Simulation summary

Compound & Symmetry & Theory & Remark & Result \\
\hline
SiGeO$_{4}$ & P6$_{3}$mc & DFT (PBEsol) & doubtful & conventional cell volume 231.9 Å³; number of formula units Z 2; volume per atom 19.33 Å³ \\
CdAg$_{5}$Zn$_{2}$ & I4/mmm & DFT (PBEsol) & - & unit cell volume 262.7 Å³; number of atoms in the cell 16; volume per atom 16.42 Å³ \\